DFT results

Ag2CoNiAl4 [P4mm, #99] by LAK (remark: another spin order may be lower) -> magnetic moment per formula unit 0.76 μB